Simulation summary

Task: estimate the DFT (PBEsol) result for Al2CO (R-3m, no. 166).
Answer: atomic volume 10.0 Å³ per atom

Q: What does r2SCAN meta-GGA give for double perovskite Ba2ScNbO6?
A: The average on-site force constant of Ba is 107 N/m, the average on-site force constant of Sc is 232 N/m, the average on-site force constant of Nb is 432 N/m and the average on-site force constant of O is 162 N/m.

Task: estimate the HSE06 + spin-orbit coupling result for the AlxGa1−xN (x = 0.3125)/InxGa1−xN (x = 0.0625) heterojunction, (0001) orientation, at the in-plane lattice constant of GaN (remark: this method failed a lab check: barrier for holes).
Answer: valence band discontinuity ΔEv (positive if higher in Al0.3125Ga0.6875N) -0.316 eV

Q: What does HSE06 hybrid DFT give for CdHClF2 (P2_1/m, no. 11)?
A: The computed minimum direct energy gap is 4.28 eV and the computed energy gap including spin-orbit interaction is 4.07 eV.